crystal  symmetry  case  method  remark  result  expt.
tetragonal Sr2Ti2As2OF2  I4/mmm  -  r2SCAN shifted to the HSE06 gap  -  calculated onset above band gap 0.17 eV; onset of direct absorption at 10 per μm 0.75 eV; direct absorption at 589 nm 21 per μm; efficiency of an ideal solar cell 0.5 μm thick by direct absorption 14.6 %  -
monoclinic Y2O3  C2/m  -  r²SCAN  -  elastic constant (C46) 7.8 GPa  -
BaZnPb  P63/mmc  holes  r2SCAN+SOC  The undoped crystal's own electrons and holes change the coefficient by 10 μV/K or more up to 10²⁰ per cm³ at 300 K, up to 10²⁰ at 600 K and up to 10²¹ at 900 K, and the second set's often at heavier doping and lower temperature too. Those values, of which some even have their sign reversed, hang on the overlap, and on giving electrons and holes the same relaxation time. r2SCAN can close a real gap  Seebeck coefficient at 300 K (doping 1e+18 per cm³) -30 μV/K; Seebeck coefficient at 300 K (doping 1e+19 per cm³) -30 μV/K; Seebeck coefficient at 300 K (doping 1e+20 per cm³) -27 μV/K; Seebeck coefficient at 300 K (doping 1e+21 per cm³) 20 μV/K  -
Zn2SnSiAs4  I-4  -  GGA-PBEsol  -  lowest optical phonon at the zone centre (negative if imaginary) 64.93 cm⁻¹; mean lattice thermal conductivity at 300 K 13.36 W/(m K); lattice thermal conductivity across the c axis at 300 K 13.48 W/(m K); lattice thermal conductivity along the c axis at 300 K 13.12 W/(m K); mean lattice thermal conductivity at 300 K with a single isotope of each element 13.72 W/(m K)  -
monoclinic C12H18N6O  C2/c  -  r2SCAN+rVV10  -  electrons per atom (filled shells, N 2p) 3.4; band centre from the valence band top (filled shells, N 2p) -4.08 eV  -
PdNiSi  P4/nmm  -  r²SCAN  -  density of states within about 0.4 eV of the Fermi level 0.166 states/eV per atom  -
tetragonal CaIrZnSi2  I-4m2  -  r²SCAN  -  states at Fermi level with spin-orbit coupling 0.46 per eV per atom; cohesive energy with spin-orbit coupling 4.45 eV/atom  -
orthorhombic U(PO4)(OH)  Cmce  -  r2SCAN+U  -  mean Bader charge (U) 2.82 e; mean Bader charge (H) 0.61 e; mean Bader charge (P) 3.89 e; mean Bader charge (O) -1.46 e  -
Mg2Zn3Ga8  C2/m  -  r²SCAN  -  width of hyperbolic range 0.00 eV; mean interband ε2 from 800 to 2500 nm 71  -
monoclinic CaYAgS3  C2/m  -  r²SCAN  -  hole mass (along b) 0.30 m_e; hole mass (along c) 0.67 m_e; hole mass (normal to the bc plane) 30 m_e  -
cesium sodium scandium chloride double perovskite  -  -  HSE  -  lattice constant a 10.60 Å; density 3.049 g/cm³; mean distance to the nearest neighbour 2.776 Å; shortest distance from Sc to its first shell of neighbours 2.494 Å; longest distance from Sc to its first shell of neighbours 2.494 Å  a = 10.488 Å (elpasolite (cubic K2NaAlF6 type), powder X-ray diffraction)
V1.5Fe1.5Se4  C2/m  chemically disordered alloy  r²SCAN  -  mixing energy 26.0 meV/atom; interaction parameter 0.243 eV per shared site; density 5.87 g/cm³; volume above Vegard's law -4.1 %  -
tetragonal TaVTi4Ga2  I4/mmm  cell parameters taken from TaVMn4Ga2  GGA-PBEsol  -  lowest optical phonon at the zone centre (negative if imaginary) 48.69 cm⁻¹  -
triclinic La7MnTa8O8N16 (010)  P1  -  r²SCAN  -  surface energy 1.73 J/m2  -
VFe3Se4  P-43m  -  mBEEF  doubtful  density of states within about 0.2 eV of the Fermi level 0.338 states/eV per atom; spin polarisation near the Fermi level -100 %; largest spin moment on one atom 3.298 μB  -
TlAlMo2O8  P-3m1  -  r²SCAN  has imaginary modes  most imaginary phonon frequency -22 cm-1; highest phonon frequency 1023 cm-1  -